Calculations on CaAgZn₂Ga₂ (No. 164) with r2SCAN yield a R(450 nm) of 56 %, a R(550 nm) of 62 %, a R(633 nm) of 64 % and a R(650 nm) of 64 %.
Calculations on Cs₂AgSiBr₅Cl (No. 107) with PBEsol (remark: without LO-TO splitting) yield a highest-frequency Γ mode without LO–TO splitting of 254 1/cm.
Calculations on YNbNi₁₀ (No. 47) with r2SCAN yield an unscreened plasma frequency of 3.32 eV, an RMS Fermi velocity of 2.61 ×10⁵ m/s, a ρ0 × λ of 13.0 ×10⁻¹⁶ Ω m², a minimum plasma energy ħω_p of 2.67 eV, a highest plasma frequency ωp in any direction of 3.93 eV and a resistivity scaling figure of merit ρλ for the best axis of 9.35 ×10⁻¹⁶ Ω m².
Calculations on Cs2Sc2PaTe6 (C2/m) with r2SCAN+rVV10 yield an enthalpy of formation of -1.38 eV/atom.
Calculations on a V_{N} center in antiperovskite Ca₃BiN (under the most favorable growth conditions for the defect) with r2SCAN with HSE06 band edges (remark: further charges may be stable) yield a defect formation energy at the valence band maximum (q = +3) of -0.82 eV, a defect formation energy at the valence band maximum (q = +2) of -1.43 eV, a defect formation energy at the valence band maximum (q = +1) of -0.91 eV and a defect formation energy at the valence band maximum (q = 0) of 0.13 eV.
Calculations on Y₃Sc₃In₂ (No. 47) with r2SCAN yield an electronic density of states at the Fermi level N(EF) of 0.78 per eV per atom.
Calculations on ZnPd₂Cu (No. 225) ((110)-plane biaxial strain: +1.6%) with HSE03 yield an atomic volume of 14.1 Å3/atom.
Calculations on Ga₂GeSe (No. 122) (external pressure of 6 GPa) with HSE06 yield a minimum optical phonon frequency ω_min at the Γ point (imaginary modes negative) of 59.95 1/cm.
With r2SCAN+U, we obtain for Cs₈Fe₂O₇ (No. 14) a bulk modulus K of 32 GPa.
Calculations on Ba₂SrTi₂O₇ (No. 129) with r2SCAN yield a net magnetic moment μ of 0.00 μB/atom.
With r2SCAN-L, we obtain for Ba₂Au₃In₄Ga (No. 115) ((100)-plane biaxial strain: -1%) a calculated bandgap of 0.00 eV.
With r2SCAN+D3(BJ), we obtain for a Cu_{Ti} center in corundum-type Ti₂O₃ (No. 167) (substitution level 1/16) a substitution energy of 3.77 eV.